Simulation summary

1. alpha-quartz GeO2 in P3121, O vacancy: r2SCAN meta-GGA transition level above valence band (+2/0) 1.62 eV
2. Cs$_{3}$Al$_{2}$Sb$_{3}$ in P2$_{1}$/m, point defect $\mathrm{Sb_{i}}$: HSE06 hybrid DFT transition level above valence band (+1/0) 0.66 eV, transition level below conduction band (+1/0) 0.59 eV, transition level above valence band (0/-1) 0.78 eV, transition level below conduction band (0/-1) 0.47 eV
3. TbTaO4 in C2/c, F on O's site, site 8f at 0.16 0.29 0.66: HSE06 hybrid DFT (remark: 4f levels left out) transition level above valence band (+1/0) 4.76 eV, transition level below conduction band (+1/0) 0.94 eV, transition level above valence band (0/-1) 4.97 eV, transition level below conduction band (0/-1) 0.74 eV
4. GaAs, $\mathrm{Ga_{As}}$-$\mathrm{In_{Ga}}$ pair: r2SCAN meta-GGA transition level above valence band (+1/0) -0.01 eV, transition level above valence band (0/-1) 0.30 eV, transition level above valence band (-1/-2) 0.72 eV
5. O$_{60}$Y$_{40}$ glass, point defect $\mathrm{V_{O}}$, average over sites: HSE06 hybrid DFT (remark: this method failed its lab check; a learned potential made the glass) transition level above valence band (-1/-2) 4.78 eV, transition level below conduction band (-1/-2) 0.41 eV
6. AgIn$_{2}$PSe$_{2}$ in I$\bar{4}$m2, point defect $\mathrm{O_{P}}$: HSE06 hybrid DFT transition level above valence band (+1/0) 0.78 eV, transition level below conduction band (+1/0) 0.07 eV
7. ceria (CeO$_{2}$) in Fm$\bar{3}$m, point defect $\mathrm{Y_{Ce}}$: r²SCAN with HSE06 band edges (remark: further charges may be stable) transition level above valence band (+2/+1) 0.84 eV, transition level below conduction band (+2/+1) 2.67 eV, transition level above valence band (+1/-1) 0.89 eV, transition level below conduction band (+1/-1) 2.62 eV
8. Ca$_{3}$Ge$_{4}$ in P6$_{3}$/m, point defect $\mathrm{Sb_{Ge}}$, lattice site 12i, frac. coords [0.09, 0.35, 0.1]: r²SCAN with HSE06 band edges transition level above valence band (+1/0) 0.69 eV, transition level below conduction band (+1/0) 0.01 eV
9. amorphous AlN, interstitial F, mean over sites: r2SCAN meta-GGA (remark: the same calculation in HSE06 failed its lab check in oxides; a learned potential made the glass) transition level above valence band (0/-1) 0.30 eV
10. MgHg2CdTe4 in I-42m, interstitial H: r²SCAN+rVV10 with HSE06 band edges (remark: further charges may be stable) transition level above valence band (+1/-1) 1.03 eV, transition level below conduction band (+1/-1) 0.08 eV
11. YBS$_{3}$O$_{12}$ in C2/c, point defect $\mathrm{Ge_{B}}$: r²SCAN with HSE06 band edges transition level above valence band (+1/-1) 3.51 eV, transition level below conduction band (+1/-1) 4.06 eV
12. Bi$_{2}$ZnZrO$_{6}$ in R3, point defect $\mathrm{N_{O}}$, crystallographic site 9b, atomic coordinates (0.1, 0.73, 0.28): DD-RSH-CAM transition level above valence band (+1/0) 1.29 eV, transition level below conduction band (+1/0) 3.55 eV, transition level above valence band (0/-1) 1.90 eV, transition level below conduction band (0/-1) 2.94 eV
13. BaCuSeF in P4/nmm, O on F's site: HSE06 hybrid DFT transition level above valence band (0/-1) 0.10 eV, transition level below conduction band (0/-1) 2.45 eV
14. cubic K$_{3}$Sb, point defect $\mathrm{Se_{Sb}}$: HSE06 hybrid DFT transition level above valence band (+1/0) 1.46 eV, transition level below conduction band (+1/0) 0.01 eV
15. La2Zr2O7 in Fd-3m, N on O's site, site 48f at 0.42 0.12 0.12: HSE06 hybrid DFT transition level above valence band (+3/+2) 1.90 eV, transition level below conduction band (+3/+2) 3.70 eV
16. Te$_{4}$O$_{9}$ in R$\bar{3}$, point defect $\mathrm{N_{O}}$, Wyckoff position 18f (0.03, 0.77, 0.55): r²SCAN+rVV10 with HSE06 band edges (remark: further charges may be stable) transition level above valence band (+3/+2) 0.76 eV, transition level below conduction band (+3/+2) 2.82 eV, transition level above valence band (+2/+1) 1.32 eV, transition level below conduction band (+2/+1) 2.25 eV, transition level above valence band (+1/-1) 1.47 eV, transition level below conduction band (+1/-1) 2.10 eV
17. CuScSb$_{2}$S$_{5}$ in Cmc2$_{1}$, point defect $\mathrm{Sb_{Sc}}$: r²SCAN+rVV10 with HSE06 band edges (remark: further charges may be stable) transition level above valence band (+2/0) 0.31 eV, transition level below conduction band (+2/0) 1.27 eV
18. Y3CuSiS7 in P63, interstitial H: r²SCAN with HSE06 band edges (remark: further charges may be stable) transition level above valence band (+1/-1) 1.47 eV, transition level below conduction band (+1/-1) 1.28 eV
19. Rb$_{2}$NaHoF$_{6}$ in I4/m, point defect $\mathrm{H_{i}}$: HSE06 hybrid DFT (remark: 4f levels left out) transition level above valence band (+1/-1) 6.27 eV, transition level below conduction band (+1/-1) 2.62 eV
20. Bi2GeO5 in Cmc21, interstitial Ge: HSE06 hybrid DFT (remark: further charges may be stable) transition level above valence band (+4/+3) 2.41 eV, transition level below conduction band (+4/+3) 1.38 eV, transition level above valence band (+3/0) 2.68 eV, transition level below conduction band (+3/0) 1.11 eV
21. Cu2HgSnTe2Se2 in C2, no. 5, N_Te center: r²SCAN+rVV10 with HSE06 band edges transition level above valence band (0/-1) 0.04 eV, transition level below conduction band (0/-1) 0.33 eV
22. NaPbB$_{5}$O$_{9}$ in P2$_{1}$/c, point defect $\mathrm{N_{O}}$, on the 4e position, fractional coordinates 0.43, 0.63, 0.73: r²SCAN with HSE06 band edges transition level above valence band (+3/+2) 0.32 eV, transition level below conduction band (+3/+2) 5.63 eV, transition level above valence band (+2/+1) 0.82 eV, transition level below conduction band (+2/+1) 5.13 eV, transition level above valence band (+1/0) 0.92 eV, transition level below conduction band (+1/0) 5.03 eV
23. CuAu-ordered CuInS$_{2}$, copper-site vanadium: r²SCAN with HSE06 band edges (remark: further charges may be stable) transition level above valence band (+2/+1) 0.60 eV, transition level below conduction band (+2/+1) 0.53 eV
24. Ca$_{4}$As$_{3}$ in Pbam, point defect $\mathrm{N_{As}}$, lattice site 8i, frac. coords [0.16, 0.18, 0.23]: r²SCAN+rVV10 with HSE06 band edges (remark: further charges may be stable) transition level above valence band (+2/0) 0.22 eV, transition level below conduction band (+2/0) 0.90 eV, transition level above valence band (0/-1) 1.05 eV, transition level below conduction band (0/-1) 0.07 eV